Compound; Space group; System; Method; Remark; Result
Ba2Ga2SiO7; P21, #4; p-type transport; r2SCAN + spin-orbit coupling; The holes are so heavy that they may hop rather than move in bands, which the calculation assumes; "max. power factor/τ (T = 300 K) 7.1 ×10¹⁰ W/(m K² s); max. power factor/τ (T = 600 K) 6.4 ×10¹⁰ W/(m K² s); max. power factor/τ (T = 900 K) 5.4 ×10¹⁰ W/(m K² s)"
TeSe2; R-3m, #166; p-type transport; HSE06 + spin-orbit coupling; -; "max. power factor/τ (T = 300 K) 30 ×10¹⁰ W/(m K² s); max. power factor/τ (T = 600 K) 60 ×10¹⁰ W/(m K² s); max. power factor/τ (T = 900 K) 96 ×10¹⁰ W/(m K² s)"
Bi2MgTe4; R-3m; electrons; HSE06 + spin-orbit coupling; -; "peak τ-scaled power factor σS²/τ at 300 K under the constraint abs(S) ≥ 100 μV K⁻¹ 1.6 ×10¹⁰ W/(m K² s); peak τ-scaled power factor σS²/τ at 600 K under the constraint abs(S) ≥ 100 μV K⁻¹ 4.3 ×10¹⁰ W/(m K² s); peak τ-scaled power factor σS²/τ at 900 K under the constraint abs(S) ≥ 100 μV K⁻¹ 17 ×10¹⁰ W/(m K² s)"
CaCu2O2; I41/amd; electrons; r2SCAN + spin-orbit coupling; -; "max. power factor/τ (T = 300 K) 4.7 ×10¹⁰ W/(m K² s); max. power factor/τ (T = 600 K) 18 ×10¹⁰ W/(m K² s); max. power factor/τ (T = 900 K) 38 ×10¹⁰ W/(m K² s)"
Ba3Sr3As4P2; P-62m, #189; electrons in the conduction band; HSE06 + spin-orbit coupling; -; peak τ-scaled power factor σS²/τ at 900 K under the constraint abs(S) ≥ 100 μV K⁻¹ 36 ×10¹⁰ W/(m K² s)
GaNbF6; R-3, #148; p-type transport; r2SCAN + spin-orbit coupling; -; "max. power factor/τ (T = 300 K) 18 ×10¹⁰ W/(m K² s); max. power factor/τ (T = 600 K) 31 ×10¹⁰ W/(m K² s); max. power factor/τ (T = 900 K) 32 ×10¹⁰ W/(m K² s)"
RbSmO2; R-3m; electrons; HSE06; -; "max. power factor/τ (T = 300 K) 11 ×10¹⁰ W/(m K² s); max. power factor/τ (T = 600 K) 31 ×10¹⁰ W/(m K² s); max. power factor/τ (T = 900 K) 58 ×10¹⁰ W/(m K² s)"
Ga3AsSe3; Cm, #8; p-type transport; HSE06 + spin-orbit coupling; -; "max. power factor/τ (T = 300 K) 15 ×10¹⁰ W/(m K² s); max. power factor/τ (T = 600 K) 26 ×10¹⁰ W/(m K² s); max. power factor/τ (T = 900 K) 33 ×10¹⁰ W/(m K² s)"
SrSiN2; P21/c, #14; electrons in the conduction band; r2SCAN + spin-orbit coupling; -; "max. power factor/τ (T = 300 K) 8.0 ×10¹⁰ W/(m K² s); max. power factor/τ (T = 600 K) 20 ×10¹⁰ W/(m K² s); max. power factor/τ (T = 900 K) 33 ×10¹⁰ W/(m K² s)"
elpasolite-type Rb2NaAlF6; -; electrons in the conduction band; HSE06 + spin-orbit coupling; -; "max. power factor/τ (T = 300 K) 2.9 ×10¹⁰ W/(m K² s); max. power factor/τ (T = 600 K) 8.2 ×10¹⁰ W/(m K² s); max. power factor/τ (T = 900 K) 15 ×10¹⁰ W/(m K² s)"
GaGeSe; R-3m, #166; electrons in the conduction band; r2SCAN + spin-orbit coupling; The undoped crystal's own electrons and holes change the coefficient by 10 μV/K or more up to 10¹⁸ per cm³ at 900 K, and the second set's often at heavier doping and lower temperature too. Those values hang on the gap, and on giving electrons and holes the same relaxation time. r2SCAN usually makes a gap too narrow. HSE06 gives these bands a gap of 0.98 eV; "peak τ-scaled power factor σS²/τ at 300 K under the constraint abs(S) ≥ 100 μV K⁻¹ 1.2 ×10¹⁰ W/(m K² s); peak τ-scaled power factor σS²/τ at 600 K under the constraint abs(S) ≥ 100 μV K⁻¹ 30 ×10¹⁰ W/(m K² s)"
Ruddlesden-Popper Rb2CdCl4; -; electrons in the conduction band; r2SCAN + spin-orbit coupling; -; "max. power factor/τ (T = 300 K) 3.3 ×10¹⁰ W/(m K² s); max. power factor/τ (T = 600 K) 10 ×10¹⁰ W/(m K² s); max. power factor/τ (T = 900 K) 18 ×10¹⁰ W/(m K² s)"
AgPSe; Pnma, #62; electrons in the conduction band; r2SCAN + spin-orbit coupling; The undoped crystal's own electrons and holes change the coefficient by 10 μV/K or more up to 10²⁰ per cm³ at 300 K, up to 10²¹ at 600 K and up to 10²¹ at 900 K, and the second set's often at heavier doping and lower temperature too. Those values hang on the overlap, and on giving electrons and holes the same relaxation time. r2SCAN can close a real gap; "max. power factor/τ (T = 300 K) 10 ×10¹⁰ W/(m K² s); max. power factor/τ (T = 600 K) 20 ×10¹⁰ W/(m K² s); max. power factor/τ (T = 900 K) 26 ×10¹⁰ W/(m K² s)"
NaY(BH4)4; Cmcm, #63; p-type transport; HSE06 + spin-orbit coupling; -; "max. power factor/τ (T = 300 K) 13 ×10¹⁰ W/(m K² s); max. power factor/τ (T = 600 K) 14 ×10¹⁰ W/(m K² s); max. power factor/τ (T = 900 K) 13 ×10¹⁰ W/(m K² s)"
BaSrMgWO6; F-43m, #216; p-type transport; HSE06 + spin-orbit coupling; -; "max. power factor/τ (T = 300 K) 34 ×10¹⁰ W/(m K² s); max. power factor/τ (T = 600 K) 64 ×10¹⁰ W/(m K² s); max. power factor/τ (T = 900 K) 77 ×10¹⁰ W/(m K² s)"
ThAl4C4; I4/m, #87; electrons in the conduction band; r2SCAN + spin-orbit coupling; The undoped crystal's own electrons and holes change the coefficient by 10 μV/K or more up to 10¹⁹ per cm³ at 300 K, up to 10²⁰ at 600 K and up to 10²⁰ at 900 K, and the second set's often at heavier doping and lower temperature too. Those values hang on the gap, and on giving electrons and holes the same relaxation time. r2SCAN usually makes a gap too narrow. HSE06 gives these bands a gap of 0.35 eV; "max. power factor/τ (T = 300 K) 12 ×10¹⁰ W/(m K² s); max. power factor/τ (T = 600 K) 23 ×10¹⁰ W/(m K² s); max. power factor/τ (T = 900 K) 31 ×10¹⁰ W/(m K² s)"